AgIO3 (R3m, #160) by vdW-DF3-opt2 -> unit cell volume (hexagonal axes, Z = 3) 254.1 Å³
CrS2 (R3m, #160) by HSE06+D3 -> unit cell volume (hexagonal axes, 9 atoms) 142.2 Å³, volume per atom 15.79 Å³